Calculated properties

AlB$_{2}$ (P6/mmm, no. 191); GW (G0W0 from PBEsol); density of states within about 0.2 eV of the Fermi energy: 0.118 states/eV per atom
UCm$_{6}$O$_{12}$ (R$\bar{3}$, no. 148); r2SCAN shifted to the HSE06 gap; computed energy difference ΔE (absorption onset minus band gap): 0.05 eV; absorption threshold for vertical transitions at α = 10 μm⁻¹: 4.02 eV; α at 589 nm (direct transitions only): 0.00 per μm; ideal solar conversion efficiency of a 0.5 micron thick PV cell without phonon-assisted absorption: 4.8 %
Hf$_{4}$Cr$_{2}$In$_{5}$ (P2/m, no. 10); r²SCAN; local magnetic moment on Cr: 2.68 Bohr magnetons
Co$_{3}$PdSe$_{4}$S$_{4}$ (C2/m, no. 12); r2SCAN+rVV10; density of states within about 0.4 eV of the Fermi energy: 0.523 states/eV per atom
NaHoSe$_{2}$ (R$\bar{3}$m, no. 166), free carriers (electrons); r2SCAN + SOC; maximum power factor divided by relaxation time at room temperature: 13 ×10¹⁰ W/(m K² s); maximum power factor divided by relaxation time at 600 K: 34 ×10¹⁰ W/(m K² s); maximum power factor divided by relaxation time at 900 K: 63 ×10¹⁰ W/(m K² s)
AuSbSe$_{3}$ (C2/m, no. 12); r2SCAN+rVV10; EFG V$_{zz}$ (Sb): -13.7 ×10²¹ V/m²; EFG asymmetry (Sb): 0.64; modulus of the antimony nuclear quadrupole coupling e²Qq/h: 180 MHz; highest Sb NQR frequency: 50.5 MHz
GdH3 (P-3c1), neutral Gd vacancy, 24-atom cell; GGA-PBEsol (remark: doubtful); degree of spin polarisation around E$_{F}$: 23.12 %
ScAu (P2$_{1}$/m, no. 11); r²SCAN; elastic modulus c$_{11}$: 119 GPa; elastic modulus c$_{12}$: 87.6 GPa; elastic modulus c$_{13}$: 70.7 GPa; elastic modulus c$_{22}$: 170 GPa; elastic modulus c$_{23}$: 97.7 GPa; elastic modulus c$_{33}$: 178 GPa
La$_{2}$N$_{2}$S (C2/c, no. 15); r²SCAN; K$_{0}$: 91 GPa
Y$_{11}$Nb$_{3}$O$_{24}$ (P1, no. 1); r²SCAN; maximum Pockels coefficient r$_{max}$: 5.21 pm/V; (n³r)_max: 44.8 pm/V; maximum n³r/ε with ε along the applied field: 1.88 pm/V
Ca$_{2}$NiPdO$_{6}$ (R$\bar{3}$, no. 148), R$\bar{3}$ site ordering, fraction of unlike pairs = 100%; r²SCAN; average electron effective mass: 5.04 m0
ZrFe$_{4}$Zn (F$\bar{4}$3m, no. 216); r²SCAN; ε$_{2}$^inter(3 eV): 16; ε$_{2}$^inter(5 eV): 9.5
C$_{18}$H$_{28}$MnN$_{6}$O$_{2}$S$_{2}$ (P$\bar{1}$, no. 2); r2SCAN+rVV10; average partial charge on nitrogen by Bader partitioning: -1.37 e; average partial charge on hydrogen by Bader partitioning: 0.09 e; average partial charge on manganese by Bader partitioning: 1.57 e; average partial charge on carbon by Bader partitioning: 0.35 e; average partial charge on oxygen by Bader partitioning: -1.19 e; average partial charge on sulfur by Bader partitioning: 0.14 e
CuSiP$_{2}$ (I$\bar{4}$2d, no. 122), same cell size and shape as CuGeP$_{2}$; SCAN; density of states within about 0.2 eV of the Fermi energy: 0.564 states/eV per atom
Mg2Ta2IBr7 (Cm), on the lattice of Mg2V2IBr7; r²SCAN; density of states within about 0.4 eV of the Fermi energy: 0.416 states/eV per atom
PtCr$_{2}$O$_{8}$ (C2/m, no. 12); r2SCAN+rVV10 and r2SCAN; dimensionless Fröhlich coupling strength for electrons: 0.547; polaronic binding energy of a conduction electron: 55 meV; e⁻ polaron eff. mass: 1.3 m0; hole Fröhlich parameter α$_{h}$: 0.855; E$_{bind}$ of the hole polaron: 86 meV; polaron effective mass m$_{p}$* (holes): 2.7 m0
La2Au4Ga3Bi (P-4m2); r²SCAN; ε$_{1}$ at 633 nm: -3.6; dielectric loss factor ε″ at 633 nm wavelength: 18
Au$_{5}$In$_{3}$ (Cmcm, no. 63); r²SCAN; R(450 nm): 78 %; R(550 nm): 80 %; R(633 nm): 80 %; R(650 nm): 81 %
SmPdSb (11$\bar{2}$4) (P6$_{3}$/mmc, no. 194), terminated by SmPdSb over SmPdSb; r²SCAN; shift of the outer Sb atoms toward the vacuum, relative to the slab midplane: 0.19 Å; shift of the outer Sm atoms toward the vacuum, relative to the slab midplane: -0.18 Å; shift of the outer Pd atoms toward the vacuum, relative to the slab midplane: -0.92 Å
TeO$_{2}$ (Pca2$_{1}$, no. 29); HSE06+D3; ΔH$_{f}$: -0.92 eV per atom [expt.: TeO2 (P41212): formation enthalpy = -323.6 kJ/mol (298 K)]
ZnO, fluorine at the oxygen position; HSE; total magnetic moment in charge state +1: 0 Bohr magnetons
Ni$_{4}$Rh$_{4}$Cu (I4/mmm, no. 139); r²SCAN; V/N: 12.3 Å³ per atom
Cs$_{4}$CdP$_{2}$ (R$\bar{3}$m, no. 166); r2SCAN+rVV10; Cs 5p PDOS per atom integrated over occupied states: 6.0; barycentre of the filled part of the Cs 5p band referenced to the valence band edge E$_{v}$: -9.56 eV; Cd 4d PDOS per atom integrated over occupied states: 9.9; barycentre of the filled part of the Cd 4d band referenced to the valence band edge E$_{v}$: -8.55 eV; P 3p PDOS per atom integrated over occupied states: 4.7; barycentre of the filled part of the P 3p band referenced to the valence band edge E$_{v}$: -0.81 eV
Ca$_{2}$Ir$_{3}$GaGe$_{4}$ (P$\bar{4}$m2, no. 115); r²SCAN; density of states at the Fermi level: 0.52 per eV per atom